Simulation summary

PET-OMat-S (machine-learned potential) gives Y3SiC (Pm-3m) a GH of 65.35 GPa, a VRH Young's modulus of 155.6 GPa, an elastic constant C11 of 194.3 GPa, an elastic constant C12 of 28.41 GPa, an elastic constant C44 of 55.68 GPa and a νH of 0.190.

LDA gives rock-salt yttrium(III) phosphide a GH of 65.02 GPa, a VRH Young's modulus of 159.2 GPa, an elastic constant C11 of 234.4 GPa, an elastic constant C12 of 27.23 GPa, an elastic constant C44 of 47.17 GPa and a highest phonon frequency at q = 0 for the cell used in the calculation of 295.2 cm^-1.

PET-OMAD-S (machine-learned potential) predicts that cubic ZrS2 (zirconium disulphide) (Fd-3m) has a GH of 27.79 GPa, a VRH Young's modulus of 68.58 GPa, an elastic constant C11 of 69.49 GPa, an elastic constant C12 of 29.70 GPa, an elastic constant C44 of 34.77 GPa and a highest phonon frequency at q = 0 for the cell used in the calculation of 327.5 cm^-1.

SevenNet-l3i5 (machine-learned potential) predicts that tetragonal CaZrCu2 (P4/mmm) has a GH of 27.93 GPa, a VRH Young's modulus of 74.73 GPa, an elastic constant C11 of 101.2 GPa, an elastic constant C12 of 66.23 GPa, an elastic constant C13 of 60.11 GPa and an elastic constant C33 of 117.2 GPa.

PET-OMAD-S (machine-learned potential) gives tetragonal BaCu2AsP (I4mm) a GH of 17.20 GPa, a VRH Young's modulus of 46.79 GPa, an elastic constant C11 of 137.2 GPa, an elastic constant C12 of 26.66 GPa, an elastic constant C13 of 60.45 GPa and an elastic constant C33 of 50.59 GPa.

MACE-MPA-0 (machine-learned potential) predicts that tetragonal Nb2CoAl8 (P4/mmm) has a GH of 67.24 GPa, a VRH Young's modulus of 173.3 GPa, an elastic constant C11 of 202.3 GPa, an elastic constant C12 of 90.37 GPa, an elastic constant C13 of 105.8 GPa and an elastic constant C33 of 228.1 GPa.

MACE-MPA-0 (machine-learned potential) predicts that Ba2SrAs2 (P-3m1) has a GH of 9.67 GPa, a VRH Young's modulus of 25.77 GPa, an elastic constant C11 of 50.48 GPa, an elastic constant C12 of 28.43 GPa, an elastic constant C13 of 23.04 GPa and an elastic constant C33 of 21.31 GPa.

Stillinger-Weber (force field) gives trigonal Cd2Zn2Se3Te (P3m1) a GH of 27.54 GPa, a VRH Young's modulus of 71.64 GPa, an elastic constant C11 of 103.8 GPa, an elastic constant C12 of 45.03 GPa, an elastic constant C13 of 36.74 GPa and an elastic constant C33 of 96.44 GPa.

SevenNet-l3i5 (machine-learned potential) gives rhombohedral Cs2RbNa3As2 (R-3m) a GH of 4.98 GPa, a VRH Young's modulus of 13.10 GPa, an elastic constant C11 of 17.94 GPa, an elastic constant C12 of 6.16 GPa, an elastic constant C13 of 8.24 GPa and an elastic constant C33 of 29.71 GPa.

PET-OMAD-S (machine-learned potential) gives tetragonal WGeSi (I4mm) a GH of 153.0 GPa, a VRH Young's modulus of 365.6 GPa, an elastic constant C11 of 363.6 GPa, an elastic constant C12 of 118.8 GPa, an elastic constant C13 of 96.57 GPa and an elastic constant C33 of 451.6 GPa.

GGA-PBEsol predicts that tetragonal IrPtSn4 (P4/mmm) has a GH of 39.72 GPa, a VRH Young's modulus of 107.3 GPa, an elastic constant C11 of 166.3 GPa, an elastic constant C12 of 95.24 GPa, an elastic constant C13 of 97.41 GPa and an elastic constant C33 of 169.5 GPa.

PET-OMAD-S (machine-learned potential) predicts that Ca2Pt2Zn (Immm) has a GH of 36.69 GPa, a VRH Young's modulus of 96.36 GPa, a νH of 0.313, an isotropic aggregate VP of 3.933 km/s, an isotropic aggregate VS of 2.051 km/s and a ΘD (elastic) of 250.0 K.

GGA-PBEsol gives hexagonal BaRh3Ge2 (P6/mmm) a GH of 75.43 GPa, a VRH Young's modulus of 192.2 GPa, an elastic constant C11 of 220.9 GPa, an elastic constant C12 of 67.04 GPa, an elastic constant C13 of 112.3 GPa and an elastic constant C33 of 276.4 GPa.

PET-OMAD-S (machine-learned potential) predicts that trigonal HgZn5S5Se (P3m1) has a GH of 28.35 GPa, a VRH Young's modulus of 74.92 GPa, an elastic constant C11 of 106.7 GPa, an elastic constant C12 of 52.43 GPa, an elastic constant C13 of 44.18 GPa and an elastic constant C33 of 135.1 GPa.

MACE-MPA-0 (machine-learned potential) predicts that monoclinic CaSnP2O8 (C2/m) has a GH of 48.95 GPa, a VRH Young's modulus of 119.5 GPa, a νH of 0.221, an isotropic aggregate VP of 6.132 km/s, an isotropic aggregate VS of 3.670 km/s and a ΘD (elastic) of 510.6 K.

PET-OMAD-S (machine-learned potential) gives monoclinic ZrAl6 (C2/m) (on the lattice of TiAl6) a GH of 17.88 GPa, a VRH Young's modulus of 50.74 GPa, a νH of 0.419, an isotropic aggregate VP of 5.875 km/s, an isotropic aggregate VS of 2.192 km/s and a ΘD (elastic) of 293.1 K.